We ran r2SCAN with HSE06 band edges on Ti vacancy in anatase TiO2 (I41/amd) (in the growth that favours it most) (remark: further charges may be stable) and found that its formation energy at the VBM for charge state -2 is 9.86 eV and its formation energy at the VBM for charge state -4 is 12.50 eV.
We ran DFT (r2SCAN) on a neutral oxygen vacancy defect in Ba<sub>3</sub>SrTi<sub>4</sub>O<sub>12</sub> (I4mm, no. 107) (8c position, (x, y, z) = (0.25, 0.25, 0.48), oxygen-rich environment) and found that its formation energy before relaxation is 6.49 eV and its change in net magnetic moment is 0.0 μ_B.
We ran r2SCAN+rVV10 on KAgZrTe<sub>3</sub> (P2<sub>1</sub>/m, no. 11) and found that its K-site V<sub>zz</sub> is 0.53 ×10²¹ V/m², its potassium electric field gradient (EFG) asymmetry parameter is 0.84, its K NQCC (absolute value) is 0.775 MHz, its highest NQR transition frequency for K is 0.430 MHz, its Ag-site V<sub>zz</sub> is -0.94 ×10²¹ V/m² and its silver electric field gradient (EFG) asymmetry parameter is 0.97.
When LaYAl<sub>2</sub> (Imm2, no. 44) is calculated with DFT (r2SCAN), the theoretical E<sub>gap</sub> is 0.00 eV.
When TiSn<sub>3</sub>Sb<sub>5</sub> (Pmmm, no. 47) is calculated with DFT (r2SCAN), the theoretical density is 6.78 g/cc, the signed distance to the hull of all other phases (positive above) is 73 meV/atom, the atomization energy per atom is 3.10 eV/atom and the electronic DOS g(E<sub>F</sub>) is 0.49 per eV per atom.
When Sm2Mo4O15 (P-1) is calculated with DFT (r2SCAN), the elastic stiffness C44 is 32.5 GPa, the elastic stiffness C55 is 29.0 GPa, the elastic stiffness C66 is 38.0 GPa, the elastic stiffness C14 is -0.6 GPa, the elastic stiffness C15 is 3.9 GPa and the elastic stiffness C16 is -5.5 GPa.
We ran r2SCAN+rVV10 on Na<sub>3</sub>Fe(NH<sub>3</sub>)(CN)<sub>5</sub>·7H<sub>2</sub>O (P-1, no. 2) and found that its theoretical minimum direct band gap is 3.87 eV.
When a nanosheet of FeGeOSe (Pca2<sub>1</sub>, no. 29) (2-layer slab) is calculated with r2SCAN+rVV10 (remark: not the ground state; doubtful: the cells may differ in a second way, such as a distortion that only some of them made, so their differences needn't come from the stated change), the energy of cleavage is -0.05 J/m2.
We ran r2SCAN+rVV10 on UY2Rb2Te6 (C2/m) and found that its convex hull distance ΔE<sub>hull</sub> is 34 meV/atom, its atomization energy per atom is 4.31 eV/atom, its theoretical density is 5.15 g/cc and its formation energy with SOC is -1.456 eV/atom.
When Rb4BeSb2 (R-3m) is calculated with r2SCAN+rVV10 shifted to the HSE06 gap, the ordinary index n<sub>o</sub> at 589 nm (E ⊥ c) is 2.43 and the refractive index at 589 nm for light polarized along c is 3.18.
We ran Boltzmann equation in r2SCAN+rVV10 on lanthanum oxide bromide (P4/nmm, no. 129) (temperature: 300) and found that its average κ<sub>L</sub> at 300 K (BTE, r2SCAN) is 5.71 W/(m K), its κ<sub>lat</sub> along the lowest-conductivity axis (T = 300 K, BTE, r²SCAN) is 2.23 W/(m K), its κ<sub>L</sub>,max/κ<sub>L</sub>,min at 300 K (r2SCAN, BTE) is 3.34, its ⟨Γ/ω⟩ (phonon BTE, r2SCAN, 300 K) is 1.60 % and its proportion of κ<sub>L</sub> due to wave-like phonon tunnelling at 300 K (Boltzmann equation, r2SCAN) is 2.20 %.
When a neutral interstitial hydrogen atom in LiOsCl<sub>6</sub> (C2/m, no. 12) (32 atoms per supercell) is calculated with hybrid DFT (HSE06), the theoretical largest energy gap near the Fermi level is 0.421 eV, the theoretical HOMO-LUMO energy gap ΔE<sub>HL</sub> is 0.356 eV, the total spin moment m<sub>s</sub> of the cell is 1 μ_B and the highest spin moment of any atom is 1.873 μ_B.
When Ga<sub>4</sub>SnSb<sub>2</sub>Se (I-42m, no. 121) is calculated with Boltzmann equation in r2SCAN+rVV10, the proportion of κ<sub>L</sub> due to wave-like phonon tunnelling at 300 K (Boltzmann equation, r2SCAN) is 0.88 %, the κ<sub>L</sub>,max/κ<sub>L</sub>,min at 300 K (r2SCAN, BTE) is 1.21, the κ<sub>lat</sub> along the lowest-conductivity axis (T = 300 K, BTE, r²SCAN) is 9.62 W/(m K), the ⟨Γ/ω⟩ (phonon BTE, r2SCAN, 300 K) is 0.77 % and the average κ<sub>L</sub> at 300 K (BTE, r2SCAN) is 10.98 W/(m K).
We ran r2SCAN+rVV10 shifted to the HSE06 gap on C13H10N2O8 (P-1) and found that its E<sub>onset</sub> (direct absorption, α = 1/μm) is 3.99 eV, its theoretical absorption onset energy minus bandgap is 0.08 eV, its E<sub>onset</sub> (direct absorption, α = 10/μm) is 4.24 eV, its α at 589 nm (direct transitions only) is 0.00 per μm and its photovoltaic efficiency limit of a 0.5 μm film from direct optical transitions is 0.0 %.
We ran r2SCAN and r2SCAN+rVV10 on PtP2S6 (C2) (remark: signs depend on the cell's orientation) and found that its ionic contribution to the Pockels coefficient r<sub>61</sub> is -0.17 pm/V, its ionic contribution to the Pockels coefficient r<sub>12</sub> is -0.08 pm/V, its ionic contribution to the Pockels coefficient r<sub>22</sub> is 0.09 pm/V, its ionic contribution to the Pockels coefficient r<sub>32</sub> is 0.11 pm/V, its ionic contribution to the Pockels coefficient r<sub>43</sub> is 0.01 pm/V and its ionic contribution to the Pockels coefficient r<sub>41</sub> is -0.12 pm/V.
When pyrochlore Sc2Si2O7 (Fd-3m) (-3% biaxial strain in the (111) plane, other dimensions held) is calculated with r2SCAN+D3(BJ)-ATM, the E(ε) − E(0) is 35.57 meV/atom and the half-trace of the in-plane stress tensor (compression negative) is -22.59 GPa.